Simulation summary

r2SCAN gives TiNi$_{14}$Sn (P4/mmm) an unscreened plasma frequency of 3.07 eV, a Fermi velocity v$_{F}$ (rms) of 1.93 ×10⁵ m/s, a product of electrical resistivity ρ and carrier mean free path λ of 13.3 ×10⁻¹⁶ Ω m², a minimum plasma frequency of 2.73 eV, a highest plasma frequency ω$_{p}$ in any direction of 3.23 eV and an electrical resistivity times electron mean free path (ρ·λ) for transport along the best axis of 12.4 ×10⁻¹⁶ Ω m². PET-OMAD-S (machine-learned potential) gives Ni$_{2}$Ga$_{2}$Al (P$\bar{3}$m1) ((0001) plane strained biaxially by +1%) a wavenumber of the lowest-lying optical phonon at the Brillouin zone centre (negative if imaginary) of 134.6 cm-1. HSE06 predicts that the (001) surface of AgMnSnS4 (Imma) (ending in 2 S over 2 Sn, from the bulk band edges) has a conduction band minimum below the vacuum level of 5.8 eV. r2SCAN gives MoRh2Pt4 (C2/m) a density of states at the Fermi level with spin-orbit coupling of 0.75 per eV per atom. PBE0 predicts that $\mathrm{Mg_{Zr}}$–$\mathrm{C_{O}}$ in monoclinic zirconium(IV) oxide has a metastable E(+2/+1) - E$_{VBM}$ of 3.98 eV and a metastable E(+1/0) - E$_{VBM}$ of 3.93 eV. r2SCAN predicts that Y$_{3}$RhSn$_{3}$Ge$_{2}$ (P$\bar{6}$2m) has an imaginary part of the interband dielectric function at 3 eV of 16 and an imaginary part of the interband dielectric function at 5 eV of 7.9. r2SCAN gives Ca$_{2}$Pt$_{3}$AgAl$_{4}$ (P$\bar{4}$m2) an energy width ΔE of the hyperbolic window of 0.00 eV and an average interband contribution to Im(ε) in the 800–2500 nm range of 49. r2SCAN gives YPt$_{10}$Bi (Pmmm) an imaginary part of the interband dielectric function at 3 eV of 15 and an imaginary part of the interband dielectric function at 5 eV of 6.2. r2SCAN shifted to the HSE06 gap predicts that Ca3PbF2 (Cmcm) has a calculated absorption onset relative to the band gap of 0.06 eV, an optical absorption edge at 10 μm⁻¹ (direct transitions only) of 1.67 eV, an optical absorption coefficient for vertical transitions at a wavelength of 589 nm of 64 per μm and a theoretical maximum power conversion efficiency of a 0.5 μm thick solar cell from direct absorption of 31.2 %. HSE06 + spin-orbit coupling predicts that electrons in AuSiP (R3m) has a Seebeck coefficient at 900 K and a carrier concentration of 1e+18 cm⁻³ of -555 uV/K, a Seebeck coefficient at 900 K and a carrier concentration of 1e+19 cm⁻³ of -361 uV/K and a Seebeck coefficient at 900 K and a carrier concentration of 1e+20 cm⁻³ of -182 uV/K. r2SCAN gives Sc$_{4}$GaAl$_{3}$ (R$\bar{3}$m) an E$_{form}$ of -0.5 eV atom⁻¹. an estimate of Ce³⁺'s light (r2SCAN+U ΔSCF and a learned potential's force constants) predicts that SrCaW$_{2}$O$_{8}$ (C2/m) has an estimated Stokes shift of the Ce³⁺ emission of 0.39 eV and an est. emission FWHM per band (Ce³⁺ doublet, 300 K) of 260 meV.